At the r2SCAN level, YbLuRh$_4$ in F$\bar{4}$3m shows a volume of the conventional unit cell (Z = 4) of 411.1 Å³ and a volume per atom of 17.13 Å³.
According to rVV10, ZnN in F$\bar{4}$3m has a volume of the unit cell of 97.93 Å³ and a number of formula units Z of 4.
According to PET-MAD-S 1.6 (machine-learned potential), Y10CdAg in Pmmm has a unit-cell volume (12 atoms) of 366.7 Å³.
At the r²SCAN+U+rVV10 level, Cs$_2$CrCl$_4$ in Cmce shows a unit cell volume of 874.2 Å³ and a number of formula units Z of 4.
At the AM05 level, ZrNbVW in F$\bar{4}$3m shows a unit cell volume of 267.0 Å³ and a number of formula units Z of 4.
According to LDA, HfPtS$_4$ in P2/m has a volume of the conventional unit cell (6 atoms) of 114.4 Å³.
At the HSE06+D3 level, C$_2$H$_8$AtN in C2/m shows a cell volume V of 568.6 Å³ and a number of formula units Z of 4.
According to r²SCAN+U, CsSrUBr$_6$ in P$\bar{3}$1c has a unit cell volume of 822.1 Å³ and a number of formula units Z of 2.
According to PBE+U, TlCrMn$_2$O$_6$ in P2$_1$/c has a unit cell volume of 248.2 Å³ and a number of formula units Z of 2.
At the r2SCAN level, LiZrPd in P4/nmm shows a unit cell volume of 105.2 Å³, a number of atoms in the cell of 6 and a volume per atom of 17.54 Å³.
According to r²SCAN+rVV10, Ra$_3$ZnTe$_4$ in Pnma has a unit-cell volume of 1253 Å³ and a number of formula units Z of 4.
At the r²SCAN+D3(BJ)-ATM+SOC level, Mo2W5 in R-3m shows a conventional cell volume (hexagonal axes) of 330.9 Å³, a number of atoms in the cell of 21 and a volume per atom of 15.76 Å³.
According to r²SCANh, NaLi$_2$H$_3$ in Immm has a unit-cell volume (Z = 2) of 122.6 Å³.
According to rVV10, VHf$_2$S$_6$ in P$\bar{3}$1m has a cell volume of 190.3 Å³ and a number of formula units Z of 1.
According to r²SCAN+D3(BJ), CsRbNa$_2$S$_2$ in P4mm has a volume of the unit cell of 170.6 Å³ and a number of formula units Z of 1.
At the r2SCAN level, ZrCuAl in Imma shows a volume of the conventional unit cell of 194.1 Å³ and a number of formula units Z of 4.
According to r²SCAN+rVV10, Y$_4$Zr$_3$O$_{12}$ in P$\bar{1}$ has a unit-cell volume (Z = 1) of 249.8 Å³ and a volume per atom of 13.15 Å³.
At the PBEsol level, RuCoSi$_2$ in P4/mmm shows a unit cell volume (4 atoms) of 45.67 Å³.
According to GFN1-xTB (tight binding), Ag2ZnCl4 in Aem2 has a cell volume of 749.1 Å³ and a number of atoms in the cell of 28.
According to HSE12s, SrPdIn$_2$Ga$_2$ in Cmc2$_1$ has a volume of the conventional unit cell (24 atoms) of 541.3 Å³.
According to r²SCAN+rVV10, AtCl$_3$ in Cmc2$_1$ has a unit-cell volume (Z = 4) of 490.4 Å³.
According to PET-OMat-S (machine-learned potential), La$_6$InGa$_2$ in P$\bar{6}$2m has a unit cell volume of 283.8 Å³ and a number of formula units Z of 1.
At the r2SCAN level, MgAg2Zn6 in Immm shows a unit-cell volume of 286.6 Å³ and a number of atoms in the cell of 18.
At the PBEsol level, CaMgNi$_2$In$_4$ in Amm2 shows a volume of the conventional unit cell (Z = 2) of 316.1 Å³.